Simulation summary

Ba1 F1 Se1 in C2/m by r2SCAN+rVV10 -> unit cell volume (Z = 4) 289.3 Å³, volume per atom 24.11 Å³